crystal & space group & case & theory & remark & result \\
\hline
ErCo2Si2 & I4/mmm & - & r2SCAN & - & free-carrier plasma energy without interband screening 4.11 eV; lowest principal unscreened plasma frequency 3.50 eV; lowest plasmon excitation energy 17.72 eV; plasmonic quality factor −ε1/ε2 at 633 nm 0.22; solar energy absorption of an opaque layer 45 %; visible transmittance T_vis at a film thickness of 10 nm 38 % \\
InGeSe3 & P-31m & at 300 K & r2SCAN+rVV10 & - & median mean free path Λ of thermal energy carriers 52 nm; median phonon group velocity (heat-carrying modes) 2.3 km/s; median lifetime of the phonons responsible for heat conduction 18 ps \\
tetragonal Au2MgMn & P4/mmm & Zn_Mg center, 1 in 8 & PBEsol+DMFT & - & highest long-lived on-site d-electron moment in the paramagnetic (PM) phase 3.772 Bohr magnetons; max. d-shell μ_inst 3.861 Bohr magnetons \\
Ni7Fe10O24 & C2/m & - & r2SCAN & - & energy gain of the FM state over the most stable alternative spin configuration -260.2 meV per magnetic atom \\
trigonal Be8C3MgN2 & P-3m1 & - & r2SCAN & - & ρ 2.70 g cm⁻³; energy relative to competing phases 11 meV/atom; cohesive energy 5.22 eV per atom \\
monoclinic AuBr3Cl2Rb6 & C2/m & - & r2SCAN+rVV10 & - & occupation n_3p per Cl atom 5.8; centroid of the occupied Cl 3p PDOS (E_VBM = 0) -1.78 eV \\
tetragonal ordered Cs0.5K0.5MgP & P4mm & - & r2SCAN+rVV10 & - & nearest-neighbour Mg–P distance 2.62 Å; nearest-neighbour K–P distance 3.41 Å; nearest-neighbour Cs–P distance 3.57 Å \\
NbMnRuIr & F-43m & -0.5% biaxial strain in the (111) plane & r2SCAN & without LO-TO splitting & ω_max(Γ) 239 1/cm \\
monoclinic Ac2IrKO8 & P2/m & - & r2SCAN & - & nearest-neighbour spacing d(O–O) 1.46 Å; nearest-neighbour Ir–O distance 1.90 Å; nearest-neighbour Ac–O distance 2.57 Å; nearest-neighbour K–O distance 2.78 Å \\
tetragonal Be2Gd2GeO7 & P-421m & at 600 K & r2SCAN & - & phonon thermal conductivity 3.2 W/m·K; monoisotopic lattice thermal conductivity 3.2 W/m·K; lattice thermal conductivity at a grain size of 100 nm 2.4 W/m·K; lattice thermal diffusivity 0.97 mm²/s; isochoric volumetric heat capacity 3.30 MJ/(m³ K); mode-heat-capacity-weighted average anharmonic linewidth as a percentage of frequency 4.1 \\
hexagonal CrLa3O6S3W & P63/m & at 600 K & r2SCAN & - & 3rd-order/2nd-order force ratio in percent for thermal displacements with classical statistics 21; four-phonon scattering as a percentage of all scattering of heat-carrying phonons 10; 100 × κC/(κP + κC) 22 \\
monoclinic AsBeGeP & Cc & - & r2SCAN & - & net magnetization 0.00 μ_B/atom \\
monoclinic AsBiSe2Te & P21/m & at 3 GPa & optB88-vdW & - & lowest zone-centre optic mode frequency (negative when imaginary) 36.51 1/cm \\
LaPdAuSn & P-6m2 & - & r2SCAN & - & occupation n_5d per La atom 2.1; band center ε_5d − EF of occupied La states -2.75 eV; occupation n_4f per La atom 0.2; band center ε_4f − EF of occupied La states -2.35 eV; occupation n_4d per Pd atom 9.3; band center ε_4d − EF of occupied Pd states -3.15 eV \\
monoclinic Bi2O7Ti2 & C2/m & Cl_O center, site 8j at 0.23 0.33 0.74 & HSE06 & further charges may be stable & (+/0) thermodynamic transition level above the valence band edge 3.22 eV; (+/0) thermodynamic transition level below the conduction band edge 0.64 eV \\
tetragonal ordered BaHf0.5Zr0.5N2 & I-4 & - & r2SCAN & - & total (electronic + ionic) dielectric constant 16.2 \\